Calculated properties

Formula & Symmetry & Functional & E_above_hull [meV atom⁻¹] & Cohesive energy per atom [eV/atom] & N(E$_F$) [per eV per atom] & γ$_{bare}$ [mJ/(mol K²)] & Volumetric mass density [g/cc] & Formation energy with SOC [eV/atom] \\
\hline
YHfPt$_2$ & P2$_1$/m, No. 11 & r2SCAN & 71 & 6.68 & 0.42 & 4.00 & 13.41 & -1.200 \\
ZrPt$_6$Cu & P4/mmm, No. 123 & r2SCAN & 0.0 & 6.10 & 0.89 & 16.80 & 17.92 & -0.611 \\